DFT results

r²SCAN with HSE06 band edges gives a H interstitial defect (H_i) in melilite-type Sr2ZnSi2O7 a transition level above valence band (+1/-1) of 3.80 eV and a transition level below conduction band (+1/-1) of 2.02 eV.

r2SCAN meta-GGA predicts that a Ca–Lu defect pair (Ca_Hf–Lu_Hf) in monoclinic HfO2 (P21/c) (remark: the host may rearrange around Ca_Hf–Lu_Hf(0); the host may rearrange around Ca_Hf–Lu_Hf(-1)) has a transition level above valence band (0/-1) of 0.22 eV.